Computed values

ReIr3 (P63/mmc) was studied in DFT (r2SCAN), where its shear modulus (VRH average) equals 175.3 GPa, its modulus of elasticity (Hill average) equals 457.5 GPa, its elastic stiffness c11 equals 671.4 GPa, its elastic stiffness c12 equals 236.0 GPa, its elastic stiffness c13 equals 246.2 GPa and its elastic stiffness c33 equals 727.0 GPa.
Within r2SCAN+SOC, holes in AsCu3SSe3 (Cm) (remark: The undoped crystal's own electrons and holes change the coefficient by 10 μV/K or more up to 10²¹ per cm³ at 300 K, up to 10²¹ at 600 K and up to 10²¹ at 900 K, and the second set's often at heavier doping and lower temperature too. Those values hang on the overlap, and on giving electrons and holes the same relaxation time. r2SCAN can close a real gap. HSE06 gives these bands no gap) is found to have a thermopower at 600 K for a doping level of 1e+18 cm⁻³ of 40 μV/K, a thermopower at 600 K for a doping level of 1e+19 cm⁻³ of 41 μV/K, a thermopower at 600 K for a doping level of 1e+20 cm⁻³ of 43 μV/K and a thermopower at 600 K for a doping level of 1e+21 cm⁻³ of 51 μV/K.
AgAu2GeTe4 (I-42m) was studied in r2SCAN+rVV10, where its imaginary part of the interband dielectric function at 3 eV equals 9.0 and its imaginary part of the interband dielectric function at 5 eV equals 7.5.
NaBCl4 (I-42m) was studied in DFT (r2SCAN), where its distance between the nearest boron and chlorine atoms equals 1.86 Å and its distance between the nearest sodium and chlorine atoms equals 2.97 Å.
Within DFT (r2SCAN), CLa2N2O2 (P63/mmc) is found to have an effective LO phonon energy ħω_LO of 60 meV.
layered hexagonal MgMoN2 ((10-10) biaxial strain, ε = +1.5%) was studied in vdW-DF3-opt1, where its energy relative to the unstrained structure equals 7.274 meV atom⁻¹ and its average in-plane stress (tensile positive) equals 8.115 GPa.
Within DFT (r2SCAN), Al3PtRu2 (Cmmm) is found to have a V/N of 13 Å^3/atom.
Within r2SCAN+rVV10 with HSE06 band edges, P63mc CdSe (11-20) covered by I4/mmm WSi2 (001) (remark: this method failed a lab check: a barrier's change between two metals on one substrate) is found to have an electron injection barrier of 0.10 eV and a hole injection barrier of 1.36 eV.
Within DFT (r2SCAN), BeS5Zn4 (I-4m2) is found to have a most intense Raman peak of 155 1/cm, a percentage of the total Raman spectral area in the strongest line of 28, an absolute Raman scattering efficiency of the strongest line of 49 ×10⁻⁹ per cm per sr, a Raman scattering efficiency dS/dΩ summed over all modes of 170 ×10⁻⁹ per cm per sr and an average electronic contribution to the dielectric constant of 5.34.
Within r2SCAN+rVV10, Co_Pt in Nb2PtSi2 (P4/mbm) (substituted fraction x = 1/6) is found to have a DOS within ~0.4 eV of EF of 0.515 states/eV per atom.
Within HSE06+SOC, electrons in Li2SeO4·H2O (P21) is found to have a maximum power factor divided by relaxation time at 300 K of 3.3 ×10¹⁰ W/(m K² s), a maximum power factor divided by relaxation time at 600 K of 9.1 ×10¹⁰ W/(m K² s) and a maximum power factor divided by relaxation time at 900 K of 16 ×10¹⁰ W/(m K² s).
Within DFT (r2SCAN), Hf2PRh5 (Pbam) is found to have an average partial charge on hafnium by Bader partitioning of 1.78 e, an average partial charge on rhodium by Bader partitioning of -0.66 e and an average partial charge on phosphorus by Bader partitioning of -0.28 e.
NpO6Rb5 (C2/m) was studied in DFT (r2SCAN), where its DOS effective mass md* of the conduction band equals 37 m0, its CB effective density of states at 300 K equals 5.8e+21 per cm³, its energy difference between the first and second conduction bands equals 0.90 eV, its hole mass equals 4.4 m0, its m*_DOS,h equals 8.7 m0 and its valence-band effective DOS at 300 K equals 6.4e+20 per cm³.
Within r2SCAN+rVV10, As4CsIO6 (P6/mmm) (600 K) is found to have a median heat-carrier speed in the most thermally conductive direction of 2.4 km s⁻¹ and a κ-weighted median phonon lifetime for transport along the most conductive direction of 1.8 ps.
AsSb (P213) was studied in DFT (r2SCAN), where its net spin moment equals 0.0 μB/atom.
Within r2SCAN+rVV10 and r2SCAN, ordered Mg0.25Cd0.75Se (P-43m) is found to have a longitudinal e_max of 0.26 C/m², a maximum d33 over all directions of 5.9 pC/N, a maximum shear piezoelectric charge constant of 10.2 pC/N, a hydrostatic d coefficient magnitude of 0.0 pC/N, a highest longitudinal piezoelectric coefficient g of 73.0 mV m/N and a highest thickness coupling coefficient k_t² of 1.1 %.